At the DFT (r2SCAN) level, MgGa$_2$TeO$_6$ (space group C2/c, monoclinic) shows a field gradient Vzz (Mg) of 1.43 ×10²¹ V/m², a field gradient's asymmetry (Mg) of 0.60, a quadrupole coupling size (Mg) of 6.86 MHz, a highest NQR line (Mg) of 1.94 MHz, a field gradient Vzz (Ga) of 4.70 ×10²¹ V/m² and a field gradient's asymmetry (Ga) of 0.65.
According to DFT (r2SCAN), YbCr$_2$Si$_2$ (space group I4/mmm, tetragonal) has a field gradient Vzz (Cr) of 1.28 ×10²¹ V/m², a field gradient's asymmetry (Cr) of 0.00, a quadrupole coupling size (Cr) of 4.66 MHz, a highest NQR line (Cr) of 2.33 MHz, a field gradient Vzz (Si) of 1.61 ×10²¹ V/m² and a field gradient's asymmetry (Si) of 0.06.
At the r2SCAN+rVV10 level, C14H24CuN2O10S4 (space group P-1) shows a field gradient Vzz (N) of -5.75 ×10²¹ V/m², a field gradient's asymmetry (N) of 0.16, a quadrupole coupling size (N) of 2.84 MHz, a highest NQR line (N) of 2.25 MHz, a field gradient Vzz (Cu) of -11.8 ×10²¹ V/m² and a field gradient's asymmetry (Cu) of 0.15.
At the DFT (r2SCAN) level, CsPo$_2$O$_6$ (space group Fd$\bar{3}$m, cubic) shows a field gradient Vzz (Cs) of 0.00 ×10²¹ V/m², a field gradient Vzz (Po) of -10.6 ×10²¹ V/m², a field gradient's asymmetry (Po) of 0.00, a field gradient Vzz (O) of 15.5 ×10²¹ V/m², a field gradient's asymmetry (O) of 0.39 and a quadrupole coupling size (O) of 9.60 MHz.
According to DFT (r2SCAN), Pd$_4$AuSb (space group C2/m, monoclinic) has a field gradient Vzz (Sb) of 11.6 ×10²¹ V/m², a field gradient's asymmetry (Sb) of 0.51, a quadrupole coupling size (Sb) of 152 MHz and a highest NQR line (Sb) of 43.7 MHz.
At the DFT (r2SCAN) level, Ba$_2$CaLa (space group P4mm, tetragonal) shows a field gradient Vzz (La) of 5.78 ×10²¹ V/m², a field gradient's asymmetry (La) of 0.00, a quadrupole coupling size (La) of 28.8 MHz and a highest NQR line (La) of 6.17 MHz.
At the r2SCAN+rVV10 level, BaSn5Te6 (space group C2/m) shows a field gradient Vzz (Ba) of -1.05 ×10²¹ V/m², a field gradient's asymmetry (Ba) of 0.11, a quadrupole coupling size (Ba) of 6.01 MHz and a highest NQR line (Ba) of 3.01 MHz.
According to DFT (r2SCAN), CuSeS (space group Pmn2$_1$, orthorhombic) has a field gradient Vzz (S) of 17.0 ×10²¹ V/m², a field gradient's asymmetry (S) of 0.14, a quadrupole coupling size (S) of 28.5 MHz and a highest NQR line (S) of 14.3 MHz.